{"compound": "HgBeTe2", "space_group": "I-42d, No. 122", "method": "r²SCAN with spin–orbit coupling", "S_undoped(600 K) with DOS scattering [uV/K]": 242, "S_undoped(900 K) with DOS scattering [uV/K]": 170}
{"compound": "C8H6O4", "space_group": "P-1, No. 2", "system": "at 1 GPa", "method": "r²SCAN+D3(BJ)", "lowest zone-centre optic mode frequency (negative when imaginary) [cm⁻¹]": 76.61}
{"compound": "Mg7NiSi4O16", "space_group": "P-1, No. 2", "method": "HSE06", "highest Ni on-site moment magnitude within atom-centered spheres [μB]": 1.71}
{"compound": "CaCuAu3", "space_group": "I4mm, No. 107", "method": "r2SCAN", "Ca 3d partial density of states at the Fermi level per eV per Ca atom": 0.41, "Cu 3d partial density of states at the Fermi level per eV per Cu atom": 0.093, "Au 5d partial density of states at the Fermi level per eV per Au atom": 0.094}
{"compound": "Hf4InGeN2", "space_group": "P-6m2, No. 187", "method": "vdW-DF3-opt2", "average DOS within approximately ±0.4 eV of the Fermi level [states/eV per atom]": 0.387}
{"compound": "Ba3P2O2S6", "space_group": "P-3m1, No. 164", "method": "r²SCAN+rVV10 shifted to the HSE06 gap", "direct optical absorption onset E_onset at 1 μm⁻¹ [eV]": 3.70, "calculated absorption onset energy minus bandgap [eV]": 0.64, "direct optical absorption onset E_onset at 10 μm⁻¹ [eV]": 4.85, "α at 589 nm (direct transitions only) [per μm]": 0.00, "maximum theoretical PV efficiency for a 0.5-micrometer-thick absorber (direct absorption only) [%]": 0.5}
{"compound": "Bi6O8S", "space_group": "R-3, No. 148", "method": "HSE06", "calculated E_g [eV]": 2.85}
{"compound": "HfNbGaC", "space_group": "P-3m1, No. 164", "method": "r2SCAN", "absorption cross section per unit volume of a small sphere in water from 400 to 700 nm [μm²/μm³]": 12, "absorption cross section per unit volume of a small sphere in water from 700 to 1350 nm [μm²/μm³]": 5.3}